DFT results

At the r²SCAN+rVV10 level, BaLaThCu<sub>3</sub>Sb<sub>4</sub> in Cc shows a unit cell volume (Z = 4) of 978.4 Å³.
At the r2SCAN meta-GGA level, Pd5BiSe in P4/mmm shows a cell volume V (7 atoms) of 122.2 Å³.
According to r2SCAN meta-GGA, SrMgGa<sub>2</sub> in Fm-3m has a unit cell volume of 375.6 Å³ and a number of formula units Z of 4.
According to r²SCAN+D3(BJ), CaLaPd<sub>2</sub>As<sub>2</sub> in P-3m1 has a unit-cell volume of 128.5 Å³ and a number of formula units Z of 1.